At the r²SCAN+rVV10 level, GaCdAgTe₃ (#8) shows a calculated band gap of 0.3 eV.
At the r2SCAN level, Y₄SiSe₃ (#65) shows an interband contribution to ε_2 at 0.5 eV of 9.6, an interband contribution to ε_2 at 0.75 eV of 8.9, an interband contribution to ε_2 at 1 eV of 4.6, an interband contribution to ε_2 at 1.25 eV of 3.5, an interband contribution to ε_2 at 1.5 eV of 3.2 and an interband contribution to ε_2 at 2 eV of 5.8.